Computed values

At the r²SCAN+U level, TlCrF4 (C2/c, No. 15) shows an average Tl vibrational frequency ωav of 46 cm⁻¹, an average Cr vibrational frequency ωav of 338 cm⁻¹ and an average F vibrational frequency ωav of 293 cm⁻¹.